Calculated properties

CdRaSiTe$_4$ [I$\bar{4}$, no. 82] / HSE06+D3 / total spin moment: 0.00 μB per formula unit
IrV$_2$N [P6$_3$/mmc, no. 194] / r²SCAN / total spin moment: 0.00 μB per formula unit